Computed values

Formula & Symmetry & Case & Functional & Remark & Sommerfeld coefficient [mJ/(mol K²)] \\
\hline
Ni2Te3 & R-3m & at 4.5 GPa & PBEsol+DMFT & doubtful: the run may have ended in a false, metastable or unconverged electronic or spin state & 4.975 \\